Simulation summary

| Compound | Method | Valence band offset of the film with respect to the substrate [eV] | Conduction band offset of the film with respect to the substrate [eV] |
|---|---|---|---|
| SiC(110) (F4̄3m)/Cr₂O₃(011̄2) heterointerface | r2SCAN+rVV10 with HSE06 band edges | 1.79 | -0.53 |
| F-43m AlP(110) on P4mm PbTiO3(100) | r2SCAN+rVV10 with HSE06 band edges | 1.25 | 0.66 |